First-principles data

PBE run on Bi2RuAlO6 in P4/mmm (remark: doubtful; another spin order may be lower) finished: total magnetic moment = 0.68 μB per formula unit
r2SCAN run on CaZn(CO3)2 in R-3 finished: total magnetic moment = 0.00 μB per formula unit
PBE run on KBa2GdS4 in I-42m finished: total magnetic moment = 7.00 μB per formula unit
r2SCAN run on Rb2CaHf3O8 in R-3m finished: total magnetic moment = 0.00 μB per formula unit
r2SCAN run on Zr8MnRu3O2 in R-3m finished: total magnetic moment = 0.00 μB per formula unit
r2SCAN run on LiZrSi in P4/nmm finished: total magnetic moment = 0.00 μB per formula unit
r2SCAN run on Li2AuGa in F-43m finished: total magnetic moment = 0.00 μB per formula unit
r2SCAN+rVV10 run on CdGeS in Pmn2_1 finished: total magnetic moment = 0.00 μB per formula unit
r2SCAN run on MgGeSe2 in R-3m finished: total magnetic moment = 0.00 μB per formula unit
r2SCAN run on Li5Fe3O8 in P2/m finished: total magnetic moment = 0.00 μB per formula unit
r2SCAN run on Cu4WO5 in I4 finished: total magnetic moment = 0.00 μB per formula unit
r2SCAN run on Zr3Mo2Co2Si2 in Amm2 finished: total magnetic moment = 0.00 μB per formula unit
r2SCAN run on Cd2B9N9 in P-6 finished: total magnetic moment = 0.00 μB per formula unit
r2SCAN run on AlHf4N3 in P6_3/mmc finished: total magnetic moment = 0.00 μB per formula unit
PBE run on LiCoO2 in P4/mmm (remark: another spin order may be lower) finished: total magnetic moment = 2.43 μB per formula unit
PBEsol run on CePd2Zn3 in P6/mmm finished: total magnetic moment = 0.95 μB per formula unit
r2SCAN+U+rVV10 run on TiO(SO3) in Pnma finished: total magnetic moment = 0.00 μB per formula unit
r2SCAN+U run on BaCoInO4 in Pna2_1 finished: total magnetic moment = 4.00 μB per formula unit
r2SCAN run on BaPd2Si2 in I4/mmm finished: total magnetic moment = 0.00 μB per formula unit
PBEsol run on MnFePt4Ga2 in P4/mmm finished: total magnetic moment = 7.37 μB per formula unit
PBE+U run on Ca3CdCrO6 in R-3c finished: total magnetic moment = 0.00 μB per formula unit
r2SCAN+rVV10 run on B1 HoSe (remark: 4f moments left out) finished: total magnetic moment = 0.00 μB per formula unit
r2SCAN+rVV10 run on Tl2BaCr2O8 in R-3m finished: total magnetic moment = 0.00 μB per formula unit
r2SCAN run on Fe7As in I4/mmm finished: total magnetic moment = 18.81 μB per formula unit
r2SCAN+rVV10 run on AuAlO2 in P42/mmc finished: total magnetic moment = 0.00 μB per formula unit
PBEsol run on Sc2CoCuSn2 in Pmc2_1 finished: total magnetic moment = 0.00 μB per formula unit
r2SCAN+rVV10 run on Rb2MnCl6 in Fm-3m finished: total magnetic moment = 0.00 μB per formula unit
r2SCAN run on BaLaRuGeO in P4/nmm (remark: the magnetic order is undecided) finished: total magnetic moment = 0.44 μB per formula unit
HSE06+D3 run on CdZnTe2 in I-42d finished: total magnetic moment = 0.00 μB per formula unit
r2SCAN+U run on SrYMnFeO6 in Pc finished: total magnetic moment = 0.00 μB per formula unit
TASK run on Gd4Pd3PtBi4 in P-43m (remark: another spin order may be lower) finished: total magnetic moment = 28.02 μB per formula unit
r2SCAN run on Li2SnTeO6 in Pnn2 finished: total magnetic moment = 0.00 μB per formula unit